| crystal | space group | functional | remark | result |
|---|---|---|---|---|
| Ba2Al2Te5 | P1 | DFT (r2SCAN) | - | volume of the unit cell (18 atoms) 714.8 Å³ |
| PtSeBr2 | P-1 | r2SCAN+rVV10 | - | volume of the unit cell (Z = 2) 204.6 Å³ |
| Nowotny–Juza LiZnP | - | CHGNet 0.3.0 (machine-learned potential) | - | volume of the unit cell 188.4 Å³; number of atoms in the cell 12 |
| post-perovskite CaIrO3 | - | HSE06+D3 | - | volume of the unit cell (Z = 4) 219.2 Å³; volume per atom 10.96 Å³ |
| NbWMo6 | Pmmm | MACE-MPA-0 (machine-learned potential) | - | volume of the unit cell 128.2 Å³; number of atoms in the cell 8 |
| Ge5Sn3 | P3m1 | PET-OMat-S (machine-learned potential) | - | volume of the unit cell 228.3 Å³; number of formula units Z 1 |
| CuNbO3 | R3c | r2SCAN+U | - | volume of the unit cell (hexagonal axes, Z = 6) 335.1 Å³ |
| Ga6As3PSb2 | P1 | PET-OMat-S (machine-learned potential) | - | volume of the unit cell 302.6 Å³; number of formula units Z 1 |
| ZnSn2Sb | I-42d | r2SCAN+rVV10 | - | volume of the unit cell (16 atoms) 502.1 Å³ |
| Zr4MnRh3 | P4/mmm | DFT (r2SCAN) | - | volume of the unit cell 138.0 Å³; number of atoms in the cell 8 |
| Bi4GeTe7 | P-3m1 | DFT (LDA) | - | volume of the unit cell 381.4 Å³; number of atoms in the cell 12; volume per atom 31.79 Å³ |
| PtSiGe | Pmn21 | hybrid DFT (HSE06) | - | volume of the unit cell (6 atoms) 99.81 Å³ |
| CeAsS | P4/nmm | DFT-PBEsol | - | volume of the unit cell (6 atoms) 124.6 Å³ |
| ThRu2 | Fd-3m | DFT (r2SCAN) | - | volume of the unit cell 445.7 Å³; number of formula units Z 8 |
| Mg3ZnO4 | Imm2 | optPBE-vdW | - | volume of the unit cell (16 atoms) 183.5 Å³ |
| KNa2Au3SbP | R3m | hybrid DFT (HSE06) | - | volume of the unit cell (hexagonal axes, 24 atoms) 610.6 Å³; volume per atom 25.44 Å³ |
| YLuCl2Br4 | C2 | r2SCAN+D3(BJ) | - | volume of the unit cell 524.9 Å³; number of formula units Z 2 |
| zinc-blende CdTe | F-43m | DFT-PBE | - | volume of the unit cell (Z = 4) 286.9 Å³ |
| CaC2 | Immm | DFT (r2SCAN) | - | volume of the unit cell 98.10 Å³; number of formula units Z 2 |
| CrFe3S4 | P-43m | OFR2 | doubtful | volume of the unit cell 144.8 Å³; number of formula units Z 1 |
| ScAgSe2 | C2/m | DFT-PBEsol | - | volume of the unit cell (16 atoms) 359.0 Å³ |
| PdCrO2 | C2/m | DFT-PBEsol | - | volume of the unit cell (Z = 2) 86.35 Å³ |
| Hg2TeO4 | P21/c | r2SCAN+rVV10 | - | volume of the unit cell (Z = 4) 465.1 Å³ |
| Ca3UO6 | P21/c | DFT (r2SCAN) | - | volume of the unit cell (Z = 2) 282.4 Å³ |
| Li2Fe3O5 | Cmcm | r2SCAN+U | - | volume of the unit cell 372.8 Å³; number of atoms in the cell 40 |
| Sc2Hf3N4 | P-3m1 | DFT (r2SCAN) | - | volume of the unit cell (Z = 1) 114.8 Å³ |
| Mg2Ag3In3 | P-6m2 | DFT-PBE | - | volume of the unit cell 167.8 Å³; number of atoms in the cell 8 |
| Mg4Ga2O7 | P63/mmc | MACE-MPA-0 (machine-learned potential) | - | volume of the unit cell 303.7 Å³; number of formula units Z 2; volume per atom 11.68 Å³ |
| Re5Ru2B4 | R-3m | DFT (r2SCAN) | - | volume of the unit cell (hexagonal axes, 33 atoms) 380.5 Å³; volume per atom 11.53 Å³ |
| La3Pt5 | P-62m | DFT (r2SCAN) | - | volume of the unit cell (Z = 1) 180.1 Å³ |
| In2AlP2As | P3m1 | GFN1-xTB (tight binding) | - | volume of the unit cell (6 atoms) 147.2 Å³ |
| Sr2GaIrAsO3 | P4/nmm | DFT (r2SCAN) | - | volume of the unit cell 248.6 Å³; number of atoms in the cell 16 |